{"compound": "Ba₂TiO₄ (dibarium titanate)", "space_group": "P2₁/c", "system": "p-type conduction", "method": "r2SCAN+SOC", "600 K Seebeck coefficient when doped to 1e+18 carriers per cubic centimeter [μV/K]": 728, "600 K Seebeck coefficient when doped to 1e+19 carriers per cubic centimeter [μV/K]": 530, "600 K Seebeck coefficient when doped to 1e+20 carriers per cubic centimeter [μV/K]": 333, "600 K Seebeck coefficient when doped to 1e+21 carriers per cubic centimeter [μV/K]": 146}
{"compound": "PON (phosphoryl nitride)", "space_group": "Cc", "system": "p-type conduction", "method": "r2SCAN+SOC", "600 K Seebeck coefficient when doped to 1e+18 carriers per cubic centimeter [μV/K]": 695, "600 K Seebeck coefficient when doped to 1e+19 carriers per cubic centimeter [μV/K]": 498, "600 K Seebeck coefficient when doped to 1e+20 carriers per cubic centimeter [μV/K]": 305, "600 K Seebeck coefficient when doped to 1e+21 carriers per cubic centimeter [μV/K]": 147}
{"compound": "WMo₂Te₂Se₄", "space_group": "P3m1", "system": "p-type conduction", "method": "HSE06+SOC", "600 K Seebeck coefficient when doped to 1e+18 carriers per cubic centimeter [μV/K]": 614, "600 K Seebeck coefficient when doped to 1e+19 carriers per cubic centimeter [μV/K]": 457, "600 K Seebeck coefficient when doped to 1e+20 carriers per cubic centimeter [μV/K]": 259, "600 K Seebeck coefficient when doped to 1e+21 carriers per cubic centimeter [μV/K]": 77}
{"compound": "CaAg₂SiTe₄", "space_group": "I4̄2m", "system": "p-type conduction", "method": "HSE06+SOC", "600 K Seebeck coefficient when doped to 1e+18 carriers per cubic centimeter [μV/K]": 602, "600 K Seebeck coefficient when doped to 1e+19 carriers per cubic centimeter [μV/K]": 406, "600 K Seebeck coefficient when doped to 1e+20 carriers per cubic centimeter [μV/K]": 226, "600 K Seebeck coefficient when doped to 1e+21 carriers per cubic centimeter [μV/K]": 90}
{"compound": "BaIn₂O₄", "space_group": "P2₁/m", "system": "conduction-band electrons", "method": "HSE06+SOC", "600 K Seebeck coefficient when doped to 1e+18 carriers per cubic centimeter [μV/K]": -444, "600 K Seebeck coefficient when doped to 1e+19 carriers per cubic centimeter [μV/K]": -251, "600 K Seebeck coefficient when doped to 1e+20 carriers per cubic centimeter [μV/K]": -92}
{"compound": "Ba₃ZrSn₂O₉", "space_group": "P3̄m1", "system": "p-type conduction", "method": "r2SCAN+SOC", "600 K Seebeck coefficient when doped to 1e+18 carriers per cubic centimeter [μV/K]": 803, "600 K Seebeck coefficient when doped to 1e+19 carriers per cubic centimeter [μV/K]": 605, "600 K Seebeck coefficient when doped to 1e+20 carriers per cubic centimeter [μV/K]": 406, "600 K Seebeck coefficient when doped to 1e+21 carriers per cubic centimeter [μV/K]": 209}
{"compound": "Ba₂Si₃O₈ (dibarium trisilicate)", "space_group": "P2₁", "system": "conduction-band electrons", "method": "r2SCAN+SOC", "600 K Seebeck coefficient when doped to 1e+18 carriers per cubic centimeter [μV/K]": -488, "600 K Seebeck coefficient when doped to 1e+19 carriers per cubic centimeter [μV/K]": -292, "600 K Seebeck coefficient when doped to 1e+20 carriers per cubic centimeter [μV/K]": -118}
{"compound": "perovskite strontium hafnium sulfide", "system": "conduction-band electrons", "method": "HSE06+SOC", "600 K Seebeck coefficient when doped to 1e+18 carriers per cubic centimeter [μV/K]": -633, "600 K Seebeck coefficient when doped to 1e+19 carriers per cubic centimeter [μV/K]": -436, "600 K Seebeck coefficient when doped to 1e+20 carriers per cubic centimeter [μV/K]": -249, "600 K Seebeck coefficient when doped to 1e+21 carriers per cubic centimeter [μV/K]": -84}
{"compound": "BaCu₃InS₄", "space_group": "Ama2", "system": "conduction-band electrons", "method": "r2SCAN+SOC", "600 K Seebeck coefficient when doped to 1e+18 carriers per cubic centimeter [μV/K]": -415, "600 K Seebeck coefficient when doped to 1e+19 carriers per cubic centimeter [μV/K]": -225, "600 K Seebeck coefficient when doped to 1e+20 carriers per cubic centimeter [μV/K]": -80}
{"compound": "Ca₂In₂S₅", "space_group": "P3̄m1", "system": "conduction-band electrons", "method": "HSE06+SOC", "600 K Seebeck coefficient when doped to 1e+18 carriers per cubic centimeter [μV/K]": -413, "600 K Seebeck coefficient when doped to 1e+19 carriers per cubic centimeter [μV/K]": -223, "600 K Seebeck coefficient when doped to 1e+20 carriers per cubic centimeter [μV/K]": -71}
{"compound": "Ba₂LaZn₂TaO₈", "space_group": "P4/mmm", "system": "conduction-band electrons", "method": "HSE06+SOC", "600 K Seebeck coefficient when doped to 1e+18 carriers per cubic centimeter [μV/K]": -516, "600 K Seebeck coefficient when doped to 1e+19 carriers per cubic centimeter [μV/K]": -318, "600 K Seebeck coefficient when doped to 1e+20 carriers per cubic centimeter [μV/K]": -124}
{"compound": "MgHg₂Se₂S", "space_group": "Cmc2₁", "system": "p-type conduction", "method": "r2SCAN+SOC", "remark": "The undoped crystal's own electrons and holes change the coefficient by 10 μV/K or more up to 10¹⁸ per cm³ at 900 K, and the second set's often at heavier doping and lower temperature too. Those values hang on the gap, and on giving electrons and holes the same relaxation time. r2SCAN usually makes a gap too narrow. HSE06 gives these bands a gap of 1.21 eV", "600 K Seebeck coefficient when doped to 1e+18 carriers per cubic centimeter [μV/K]": 627, "600 K Seebeck coefficient when doped to 1e+19 carriers per cubic centimeter [μV/K]": 432, "600 K Seebeck coefficient when doped to 1e+20 carriers per cubic centimeter [μV/K]": 247, "600 K Seebeck coefficient when doped to 1e+21 carriers per cubic centimeter [μV/K]": 107}
{"compound": "SnC2O4", "space_group": "C2/c", "system": "electrons", "method": "HSE06+SOC", "600 K Seebeck coefficient when doped to 1e+18 carriers per cubic centimeter [μV/K]": -791, "600 K Seebeck coefficient when doped to 1e+19 carriers per cubic centimeter [μV/K]": -592, "600 K Seebeck coefficient when doped to 1e+20 carriers per cubic centimeter [μV/K]": -394, "600 K Seebeck coefficient when doped to 1e+21 carriers per cubic centimeter [μV/K]": -197}
{"compound": "RbGeBr₃ (rubidium germanium tribromide)", "space_group": "Pna2₁", "system": "p-type conduction", "method": "HSE06+SOC", "600 K Seebeck coefficient when doped to 1e+18 carriers per cubic centimeter [μV/K]": 441, "600 K Seebeck coefficient when doped to 1e+19 carriers per cubic centimeter [μV/K]": 249, "600 K Seebeck coefficient when doped to 1e+20 carriers per cubic centimeter [μV/K]": 95}
{"compound": "Cu₂BeSnS₄", "space_group": "I4̄2m", "system": "conduction-band electrons", "method": "HSE06+SOC", "600 K Seebeck coefficient when doped to 1e+18 carriers per cubic centimeter [μV/K]": -466, "600 K Seebeck coefficient when doped to 1e+19 carriers per cubic centimeter [μV/K]": -281, "600 K Seebeck coefficient when doped to 1e+20 carriers per cubic centimeter [μV/K]": -158, "600 K Seebeck coefficient when doped to 1e+21 carriers per cubic centimeter [μV/K]": -57}
{"compound": "Zn₃(AsO₄)₂ (trizinc diarsenate)", "space_group": "P2₁/c", "system": "p-type conduction", "method": "r2SCAN+SOC", "600 K Seebeck coefficient when doped to 1e+18 carriers per cubic centimeter [μV/K]": 716, "600 K Seebeck coefficient when doped to 1e+19 carriers per cubic centimeter [μV/K]": 518, "600 K Seebeck coefficient when doped to 1e+20 carriers per cubic centimeter [μV/K]": 321, "600 K Seebeck coefficient when doped to 1e+21 carriers per cubic centimeter [μV/K]": 138}
{"compound": "Ga₂Te₅ (digallium pentatelluride)", "space_group": "I4/m", "system": "p-type conduction", "method": "HSE06+SOC", "600 K Seebeck coefficient when doped to 1e+18 carriers per cubic centimeter [μV/K]": 684, "600 K Seebeck coefficient when doped to 1e+19 carriers per cubic centimeter [μV/K]": 486, "600 K Seebeck coefficient when doped to 1e+20 carriers per cubic centimeter [μV/K]": 288, "600 K Seebeck coefficient when doped to 1e+21 carriers per cubic centimeter [μV/K]": 97}
{"compound": "C2H3CuN4", "space_group": "P21/c", "system": "holes", "method": "HSE06+SOC", "600 K Seebeck coefficient when doped to 1e+18 carriers per cubic centimeter [μV/K]": 758, "600 K Seebeck coefficient when doped to 1e+19 carriers per cubic centimeter [μV/K]": 560, "600 K Seebeck coefficient when doped to 1e+20 carriers per cubic centimeter [μV/K]": 361, "600 K Seebeck coefficient when doped to 1e+21 carriers per cubic centimeter [μV/K]": 158}
{"compound": "CoSbP", "space_group": "P2₁/c", "system": "conduction-band electrons", "method": "r2SCAN+SOC", "remark": "The undoped crystal's own electrons and holes change the coefficient by 10 μV/K or more up to 10¹⁸ per cm³ at 300 K, up to 10²⁰ at 600 K and up to 10²⁰ at 900 K, and the second set's often at heavier doping and lower temperature too. Those values, of which some even have their sign reversed, hang on the gap, and on giving electrons and holes the same relaxation time. r2SCAN usually makes a gap too narrow. HSE06 gives these bands a gap of 0.28 eV", "600 K Seebeck coefficient when doped to 1e+18 carriers per cubic centimeter [μV/K]": 87, "600 K Seebeck coefficient when doped to 1e+19 carriers per cubic centimeter [μV/K]": -15, "600 K Seebeck coefficient when doped to 1e+20 carriers per cubic centimeter [μV/K]": -278, "600 K Seebeck coefficient when doped to 1e+21 carriers per cubic centimeter [μV/K]": -155}
{"compound": "Li₂C₆H₄O₈S₂·2H₂O", "space_group": "P1̄", "system": "conduction-band electrons", "method": "r2SCAN+SOC", "remark": "The electrons are so heavy that they may hop rather than move in bands, which the calculation assumes", "600 K Seebeck coefficient when doped to 1e+18 carriers per cubic centimeter [μV/K]": -742, "600 K Seebeck coefficient when doped to 1e+19 carriers per cubic centimeter [μV/K]": -543, "600 K Seebeck coefficient when doped to 1e+20 carriers per cubic centimeter [μV/K]": -344, "600 K Seebeck coefficient when doped to 1e+21 carriers per cubic centimeter [μV/K]": -140}
{"compound": "Ba₂ZnTeO₆", "space_group": "R3̄m", "system": "p-type conduction", "method": "r2SCAN+SOC", "600 K Seebeck coefficient when doped to 1e+18 carriers per cubic centimeter [μV/K]": 778, "600 K Seebeck coefficient when doped to 1e+19 carriers per cubic centimeter [μV/K]": 579, "600 K Seebeck coefficient when doped to 1e+20 carriers per cubic centimeter [μV/K]": 381, "600 K Seebeck coefficient when doped to 1e+21 carriers per cubic centimeter [μV/K]": 182}
{"compound": "Ca₄O₃F₂", "space_group": "C2/m", "system": "conduction-band electrons", "method": "r2SCAN+SOC", "600 K Seebeck coefficient when doped to 1e+18 carriers per cubic centimeter [μV/K]": -526, "600 K Seebeck coefficient when doped to 1e+19 carriers per cubic centimeter [μV/K]": -331, "600 K Seebeck coefficient when doped to 1e+20 carriers per cubic centimeter [μV/K]": -163, "600 K Seebeck coefficient when doped to 1e+21 carriers per cubic centimeter [μV/K]": -67}
{"compound": "ZnCl₂ (zinc(II) chloride)", "space_group": "I4̄2d", "system": "conduction-band electrons", "method": "HSE06+SOC", "600 K Seebeck coefficient when doped to 1e+18 carriers per cubic centimeter [μV/K]": -474, "600 K Seebeck coefficient when doped to 1e+19 carriers per cubic centimeter [μV/K]": -279, "600 K Seebeck coefficient when doped to 1e+20 carriers per cubic centimeter [μV/K]": -111}
{"compound": "Ba₈Bi₄OF₂", "space_group": "I4/mmm", "system": "p-type conduction", "method": "r2SCAN+SOC", "remark": "The undoped crystal's own electrons and holes change the coefficient by 10 μV/K or more up to 10¹⁹ per cm³ at 300 K, up to 10¹⁹ at 600 K and up to 10²⁰ at 900 K, and the second set's often at heavier doping and lower temperature too. Those values hang on the gap, and on giving electrons and holes the same relaxation time. r2SCAN usually makes a gap too narrow. HSE06 gives these bands a gap of 0.38 eV", "600 K Seebeck coefficient when doped to 1e+18 carriers per cubic centimeter [μV/K]": 62, "600 K Seebeck coefficient when doped to 1e+19 carriers per cubic centimeter [μV/K]": 91, "600 K Seebeck coefficient when doped to 1e+20 carriers per cubic centimeter [μV/K]": 90}
{"compound": "KYHP₃O₁₀", "space_group": "P1̄", "system": "conduction-band electrons", "method": "HSE06+SOC", "600 K Seebeck coefficient when doped to 1e+18 carriers per cubic centimeter [μV/K]": -503, "600 K Seebeck coefficient when doped to 1e+19 carriers per cubic centimeter [μV/K]": -307, "600 K Seebeck coefficient when doped to 1e+20 carriers per cubic centimeter [μV/K]": -131}
{"compound": "Sc(IO₃)₃ (scandium(III) iodate)", "space_group": "R3̄", "system": "p-type conduction", "method": "HSE06+SOC", "remark": "The holes are so heavy that they may hop rather than move in bands, which the calculation assumes", "600 K Seebeck coefficient when doped to 1e+18 carriers per cubic centimeter [μV/K]": 819, "600 K Seebeck coefficient when doped to 1e+19 carriers per cubic centimeter [μV/K]": 621, "600 K Seebeck coefficient when doped to 1e+20 carriers per cubic centimeter [μV/K]": 422, "600 K Seebeck coefficient when doped to 1e+21 carriers per cubic centimeter [μV/K]": 223}
{"compound": "Sr₆YAl(BO₃)₆", "space_group": "R3̄", "system": "conduction-band electrons", "method": "HSE06+SOC", "600 K Seebeck coefficient when doped to 1e+18 carriers per cubic centimeter [μV/K]": -495, "600 K Seebeck coefficient when doped to 1e+19 carriers per cubic centimeter [μV/K]": -300, "600 K Seebeck coefficient when doped to 1e+20 carriers per cubic centimeter [μV/K]": -126}
{"compound": "Sr₂AgAuO₄", "space_group": "C2/m", "system": "p-type conduction", "method": "HSE06+SOC", "600 K Seebeck coefficient when doped to 1e+18 carriers per cubic centimeter [μV/K]": 725, "600 K Seebeck coefficient when doped to 1e+19 carriers per cubic centimeter [μV/K]": 527, "600 K Seebeck coefficient when doped to 1e+20 carriers per cubic centimeter [μV/K]": 330, "600 K Seebeck coefficient when doped to 1e+21 carriers per cubic centimeter [μV/K]": 145}
{"compound": "SrCuSeF", "space_group": "P4/nmm", "system": "holes", "method": "HSE06+SOC", "600 K Seebeck coefficient when doped to 1e+18 carriers per cubic centimeter [μV/K]": 655, "600 K Seebeck coefficient when doped to 1e+19 carriers per cubic centimeter [μV/K]": 458, "600 K Seebeck coefficient when doped to 1e+20 carriers per cubic centimeter [μV/K]": 267, "600 K Seebeck coefficient when doped to 1e+21 carriers per cubic centimeter [μV/K]": 107}
{"compound": "LuY7O12", "space_group": "I212121", "system": "holes", "method": "r2SCAN+SOC", "remark": "The holes are so heavy that they may hop rather than move in bands, which the calculation assumes", "600 K Seebeck coefficient when doped to 1e+18 carriers per cubic centimeter [μV/K]": 763, "600 K Seebeck coefficient when doped to 1e+19 carriers per cubic centimeter [μV/K]": 565, "600 K Seebeck coefficient when doped to 1e+20 carriers per cubic centimeter [μV/K]": 367, "600 K Seebeck coefficient when doped to 1e+21 carriers per cubic centimeter [μV/K]": 170}
{"compound": "Ca₂Mg₂GeSi", "space_group": "P4mm", "system": "conduction-band electrons", "method": "HSE06+SOC", "600 K Seebeck coefficient when doped to 1e+18 carriers per cubic centimeter [μV/K]": -103, "600 K Seebeck coefficient when doped to 1e+19 carriers per cubic centimeter [μV/K]": -390, "600 K Seebeck coefficient when doped to 1e+20 carriers per cubic centimeter [μV/K]": -229, "600 K Seebeck coefficient when doped to 1e+21 carriers per cubic centimeter [μV/K]": -89}
{"compound": "Ag₂HgSiTeS₃", "space_group": "Cm", "system": "p-type conduction", "method": "r2SCAN+SOC", "remark": "The undoped crystal's own electrons and holes change the coefficient by 10 μV/K or more up to 10¹⁸ per cm³ at 600 K and up to 10¹⁹ at 900 K, and the second set's often at heavier doping and lower temperature too. Those values, of which some even have their sign reversed, hang on the gap, and on giving electrons and holes the same relaxation time. r2SCAN usually makes a gap too narrow. HSE06 gives these bands a gap of 1.09 eV", "600 K Seebeck coefficient when doped to 1e+18 carriers per cubic centimeter [μV/K]": 535, "600 K Seebeck coefficient when doped to 1e+19 carriers per cubic centimeter [μV/K]": 449, "600 K Seebeck coefficient when doped to 1e+20 carriers per cubic centimeter [μV/K]": 257, "600 K Seebeck coefficient when doped to 1e+21 carriers per cubic centimeter [μV/K]": 91}